Within r2SCAN+rVV10, AgHg2InS4 (I-42m, no. 121) is found to have a principal component of the electric field gradient at the silver site of 2.90 ×10²¹ V/m², an electric field gradient asymmetry η at the silver nucleus of 0.00, a principal component of the electric field gradient at the indium site of -0.125 ×10²¹ V/m², an electric field gradient asymmetry η at the indium nucleus of 0.00, a magnitude of e²qQ/h at the In site of 2.33 MHz and a highest nuclear quadrupole resonance frequency of indium of 0.389 MHz. RhS2O6F2 (P-1, no. 2) was studied in r2SCAN+rVV10, where its principal component of the electric field gradient at the rhodium site equals -12.4 ×10²¹ V/m², its electric field gradient asymmetry η at the rhodium nucleus equals 0.06, its principal component of the electric field gradient at the sulfur site equals 7.63 ×10²¹ V/m², its electric field gradient asymmetry η at the sulfur nucleus equals 0.35, its magnitude of e²qQ/h at the S site equals 12.8 MHz and its highest nuclear quadrupole resonance frequency of sulfur equals 6.53 MHz.